DFT results

We ran r²SCAN on SnAu2RhBa8 [P2/m, monoclinic] and found that its nearest-neighbour bond length d(Ba–Rh) is 3.03 Å, its nearest-neighbour bond length d(Ba–Au) is 3.31 Å and its nearest-neighbour bond length d(Ba–Sn) is 3.39 Å.

We ran r²SCAN on Sn4InMg [P21/c, monoclinic] and found that its volume-specific absorption cross-section σ_abs/V of a small sphere in H₂O (400–700 nm) is 5.8 μm²/μm³ and its volume-specific absorption cross-section σ_abs/V of a small sphere in H₂O (700–1350 nm) is 1.5 μm²/μm³.

We ran r2SCAN + SOC on TiCuNaS3 [Pnma, orthorhombic] (remark: The undoped crystal's own electrons and holes change the coefficient by 10 μV/K or more up to 10¹⁸ per cm³ at 300 K, up to 10²⁰ at 600 K and up to 10²⁰ at 900 K, and the second set's often at heavier doping and lower temperature too. Those values hang on the gap, and on giving electrons and holes the same relaxation time. r2SCAN usually makes a gap too narrow. HSE06 gives these bands a gap of 0.96 eV) and found that its a-axis Seebeck coefficient α_a (undoped, T = 300 K) is -542 μV K⁻¹, its a-axis Seebeck coefficient α_a (undoped, T = 600 K) is -335 μV K⁻¹, its a-axis Seebeck coefficient α_a (undoped, T = 900 K) is -248 μV K⁻¹, its thermopower S (undoped, b direction, 300 K) is 44 μV K⁻¹, its thermopower S (undoped, b direction, 600 K) is 21 μV K⁻¹ and its thermopower S (undoped, b direction, 900 K) is 10 μV K⁻¹.

When Cs2NaIrF6 [Fm-3m] is calculated with HSE06, the calculated minimum direct energy gap is 4.46 eV, the calculated band gap with SOC is 4.16 eV and the calculated direct band gap with SOC is 4.16 eV.